Computed values

Calculations on a neutral Rh-site vacancy in rhombohedral La3Rh7Zn2 (R-3m, no. 166) (Rh-rich environment, lattice site 18h, frac. coords 0.17 0.83 0.25) with DFT (r2SCAN) yield a defect formation energy without geometry optimisation of 2.05 eV and a change in total magnetization of 0.0 Bohr magnetons.
With DFT (r2SCAN), we obtain for a neutral Al-site vacancy in rhombohedral Al6Ge5 (R-3c, no. 167) (Al-rich growth conditions) a defect formation energy without geometry optimisation of 2.10 eV.
Calculations on a neutral O-site vacancy in α-zirconium tungstate (under O-rich growth conditions, 4a site at x = 0.48, y = 0.48, z = 0.48) with DFT (r2SCAN) yield a defect formation energy without geometry optimisation of 6.01 eV and a change in total magnetization of 2 Bohr magnetons.
With r2SCAN+U, we obtain for a neutral P-site vacancy in orthorhombic W2O4(PO4) (P212121, no. 19) (P-rich growth conditions) a defect formation energy without geometry optimisation of 14.52 eV and a change in total magnetization of -5 Bohr magnetons.